Calculated properties

When 2H-SnS2 in P-3m1 (at 1 GPa) is calculated with PBE+D3, the computed band gap is 0.9 eV. In experiments on SnS2 (P-3m1), the band gap is 2.28 eV (single crystal, p-type, halogen-free vapor transport, 5% excess sulfur).